Compound; Space group; Method; Remark; CdGeBr4–CdSnBr4 mixing energy (C2/m endmembers as reference) [meV atom⁻¹]
Br8Cd2GeSn; P-1; HSE; doubtful: it includes the strain energy of another functional's geometry; 3.146